Computed values

## 1T-ZrS<sub>2</sub> (P-3m1)
HISS+SOC results
theoretical E<sub>g</sub>: 2.04 eV
measured: band gap = 1.7 eV

## Bi<sub>3</sub>TeO<sub>9</sub>B (P6<sub>3</sub>), tellurium antisite on the bismuth site (Te<sub>Bi</sub>)
DD-RSH-CAM results
ε(+1/-3) − E<sub>v</sub>: 3.58 eV
E<sub>c</sub> − ε(+1/-3): 1.27 eV

## C19H18FNO (P21)
DFT-HSE06 results
theoretical smallest direct band-gap energy E<sub>g</sub>,dir: 4.36 eV
bandgap calculated with spin–orbit coupling (SOC): 4.36 eV

## InK<sub>3</sub>P<sub>2</sub> (Ibam)
r2SCAN+rVV10 results
rms vibrational amplitude of K in the a direction at 298 K: 0.170 Å
r.m.s. amplitude of vibration of potassium parallel to the b axis at 298 K: 0.177 Å
rms displacement of K along c at 298 K: 0.184 Å
rms vibrational amplitude of In in the a direction at 298 K: 0.121 Å
r.m.s. amplitude of vibration of indium parallel to the b axis at 298 K: 0.118 Å
rms displacement of In along c at 298 K: 0.107 Å